Formula	Theory	Ec(PtTeS) - Ec(Mo0.75W0.25Se2) [eV]
PtTeS on Mo0.75W0.25Se2	r2SCAN+rVV10 with HSE06 band edges	-1.358